- YScN$_2$ in R-3m, rhombohedral, CB electrons: HSE06+SOC Seebeck coefficient at 900 K (doping 1e+18 per cm³) -557 μV/K, Seebeck coefficient at 900 K (doping 1e+19 per cm³) -394 μV/K, Seebeck coefficient at 900 K (doping 1e+20 per cm³) -205 μV/K, Seebeck coefficient at 900 K (doping 1e+21 per cm³) -67 μV/K
- anti-K2NiF4-type Ca$_4$P$_2$O, CB electrons: HSE06+SOC Seebeck coefficient at 900 K (doping 1e+18 per cm³) -515 μV/K, Seebeck coefficient at 900 K (doping 1e+19 per cm³) -319 μV/K, Seebeck coefficient at 900 K (doping 1e+20 per cm³) -144 μV/K
- antifluorite Mg$_2$C, CB electrons: HSE06+SOC Seebeck coefficient at 900 K (doping 1e+18 per cm³) -566 μV/K, Seebeck coefficient at 900 K (doping 1e+19 per cm³) -369 μV/K, Seebeck coefficient at 900 K (doping 1e+20 per cm³) -183 μV/K
- BaSrCaSeO6 in F-43m, holes: r²SCAN+SOC Seebeck coefficient at 900 K (doping 1e+18 per cm³) 856 μV/K, Seebeck coefficient at 900 K (doping 1e+19 per cm³) 658 μV/K, Seebeck coefficient at 900 K (doping 1e+20 per cm³) 460 μV/K, Seebeck coefficient at 900 K (doping 1e+21 per cm³) 261 μV/K
- Mg$_2$CdZn$_2$S$_5$ in I-4m2, tetragonal, p-type carriers: r²SCAN+SOC Seebeck coefficient at 900 K (doping 1e+18 per cm³) 782 μV/K, Seebeck coefficient at 900 K (doping 1e+19 per cm³) 584 μV/K, Seebeck coefficient at 900 K (doping 1e+20 per cm³) 386 μV/K, Seebeck coefficient at 900 K (doping 1e+21 per cm³) 198 μV/K
- TbCuPb in P6$_3$mc, hexagonal, CB electrons: r²SCAN+SOC (remark: The undoped crystal's own electrons and holes change the coefficient by 10 μV/K or more up to 10²¹ per cm³ at 300 K, up to 10²¹ at 600 K and up to 10²¹ at 900 K, and the second set's often at heavier doping and lower temperature too. Those values hang on the overlap, and on giving electrons and holes the same relaxation time. r2SCAN can close a real gap. In the DFT code and without spin-orbit coupling, HSE06 gives these bands no gap) Seebeck coefficient at 900 K (doping 1e+18 per cm³) -34 μV/K, Seebeck coefficient at 900 K (doping 1e+19 per cm³) -35 μV/K, Seebeck coefficient at 900 K (doping 1e+20 per cm³) -36 μV/K, Seebeck coefficient at 900 K (doping 1e+21 per cm³) -43 μV/K
- MoCoB in Pnma, electrons: HSE06+SOC Seebeck coefficient at 900 K (doping 1e+18 per cm³) 8 μV/K, Seebeck coefficient at 900 K (doping 1e+19 per cm³) 8 μV/K, Seebeck coefficient at 900 K (doping 1e+20 per cm³) 7 μV/K, Seebeck coefficient at 900 K (doping 1e+21 per cm³) -4 μV/K
- rock-salt RbI in Fm-3m, cubic, CB electrons: HSE06+SOC Seebeck coefficient at 900 K (doping 1e+18 per cm³) -497 μV/K, Seebeck coefficient at 900 K (doping 1e+19 per cm³) -301 μV/K, Seebeck coefficient at 900 K (doping 1e+20 per cm³) -128 μV/K
- LiGe in I41/a, holes: r²SCAN+SOC (remark: The undoped crystal's own electrons and holes change the coefficient by 10 μV/K or more up to 10²⁰ per cm³ at 300 K, up to 10²⁰ at 600 K and up to 10²⁰ at 900 K, and the second set's often at heavier doping and lower temperature too. Those values, of which some even have their sign reversed, hang on the overlap, and on giving electrons and holes the same relaxation time. r2SCAN can close a real gap. HSE06 gives these bands no gap) Seebeck coefficient at 900 K (doping 1e+18 per cm³) 3 μV/K, Seebeck coefficient at 900 K (doping 1e+19 per cm³) 4 μV/K, Seebeck coefficient at 900 K (doping 1e+20 per cm³) 19 μV/K, Seebeck coefficient at 900 K (doping 1e+21 per cm³) 68 μV/K
- KNaSe in Pnma, electrons: HSE06+SOC Seebeck coefficient at 900 K (doping 1e+18 per cm³) -462 μV/K, Seebeck coefficient at 900 K (doping 1e+19 per cm³) -268 μV/K, Seebeck coefficient at 900 K (doping 1e+20 per cm³) -104 μV/K
- Na$_3$Ga(HPO$_4$)(PO$_4$)(OH) in C2/m, monoclinic, CB electrons: r²SCAN+SOC Seebeck coefficient at 900 K (doping 1e+18 per cm³) -547 μV/K, Seebeck coefficient at 900 K (doping 1e+19 per cm³) -350 μV/K, Seebeck coefficient at 900 K (doping 1e+20 per cm³) -166 μV/K
- Y2AgP2O in C2/m, electrons: HSE06+SOC Seebeck coefficient at 900 K (doping 1e+18 per cm³) -20 μV/K, Seebeck coefficient at 900 K (doping 1e+19 per cm³) -129 μV/K, Seebeck coefficient at 900 K (doping 1e+20 per cm³) -184 μV/K, Seebeck coefficient at 900 K (doping 1e+21 per cm³) -45 μV/K